Computed values

crystal & symmetry & method & result \\
\hline
Al$_4$As$_3$Sb & P-4m2, #115 & r2SCAN & unit-cell volume 195.4 Å³; number of atoms in the cell 8 \\
CuClF & P21 & r2SCAN & conventional cell volume (6 atoms) 102.5 Å³; volume per atom 17.08 Å³ \\
MnNb$_3$O$_4$ (manganese niobium oxide) & Pm-3n, #223 & r2SCAN & conventional cell volume (Z = 6) 586.6 Å³ \\
Ca$_3$N$_2$ (calcium nitride) & P-3m1, #164 & PET-MAD-S 1.6 (machine-learned potential) & conventional cell volume 86.37 Å³; number of formula units Z 1 \\